{"formula": "triclinic copper zinc tungsten oxide (CuZnW2O8)", "sg": "P1, #1", "xc": "r2SCANh", "Eg (r2SCANh) [eV]": 2.70, "ΔEg (smallest vertical gap minus band gap, r²SCANh) [eV]": 0.10}